DFT results

Calculations on Rb2HgBe2Br6 (No. 2) with r2SCAN+rVV10 shifted to the HSE06 gap yield a n_∞ of 1.78, an electronic part of the relative permittivity (ε_el) of 3.17, an optical constant n at 589 nm of 1.82, a long-wavelength birefringence of 0.034, a birefringence at a wavelength of 589 nm of 0.037 and a reciprocal dispersive power of 29.
Calculations on GeSbSe (Pnna) with r2SCAN+rVV10 shifted to the HSE06 gap yield a n_∞ of 3.22, an electronic part of the relative permittivity (ε_el) of 10.4, an optical constant n at 589 nm of 4.30, a long-wavelength birefringence of 0.082, a birefringence at a wavelength of 589 nm of 0.612 and a direct absorption onset at α = 1 μm⁻¹ of 1.76 eV.
Calculations on Sm3NbO4S3 (Pna21) with r2SCAN shifted to the HSE06 gap yield a n_∞ of 2.41, an electronic part of the relative permittivity (ε_el) of 5.83, an optical constant n at 589 nm of 2.52, a long-wavelength birefringence of 0.037, a birefringence at a wavelength of 589 nm of 0.042 and a reciprocal dispersive power of 17.
Calculations on Rb3CrV2O8 (No. 164) with r2SCAN+U shifted to the HSE06 gap yield a n_∞ of 1.92, an electronic part of the relative permittivity (ε_el) of 3.70, an optical constant n at 589 nm of 1.98, a long-wavelength birefringence of 0.006, a birefringence at a wavelength of 589 nm of 0.015 and a reciprocal dispersive power of 24.
Calculations on Gd2SnS5 (No. 55) with r2SCAN shifted to the HSE06 gap yield a n_∞ of 2.92, an electronic part of the relative permittivity (ε_el) of 8.54, an optical constant n at 589 nm of 3.27, a long-wavelength birefringence of 0.097, a birefringence at a wavelength of 589 nm of 0.211 and a direct absorption onset at α = 1 μm⁻¹ of 1.24 eV.
With r2SCAN shifted to the HSE06 gap, we obtain for TbScGe2O7 (C2) a n_∞ of 1.81, an electronic part of the relative permittivity (ε_el) of 3.27, an optical constant n at 589 nm of 1.83, a long-wavelength birefringence of 0.044, a birefringence at a wavelength of 589 nm of 0.046 and a reciprocal dispersive power of 49.
Calculations on ordered NaI0.2Br0.8 (No. 139) with r2SCAN+rVV10 shifted to the HSE06 gap yield a n_∞ of 1.73, an electronic part of the relative permittivity (ε_el) of 2.98, an optical constant n at 589 nm of 1.76, a long-wavelength birefringence of 0.002, a birefringence at a wavelength of 589 nm of 0.002 and a reciprocal dispersive power of 33.
With r2SCAN shifted to the HSE06 gap + spin-orbit coupling, we obtain for Rb3Pb2Br2Cl5 (No. 139) a n_∞ of 1.90, an electronic part of the relative permittivity (ε_el) of 3.61, an optical constant n at 589 nm of 2.08, a long-wavelength birefringence of 0.009, a birefringence at a wavelength of 589 nm of 0.057 and a direct absorption onset at α = 1 μm⁻¹ of 2.02 eV.